Simulation summary

Sn5Si7 (Cm), at 3 GPa / GGA-PBEsol / maximum distance from Si to its first-shell neighbors: 2.612 angstrom / volumetric strain: -5.090 %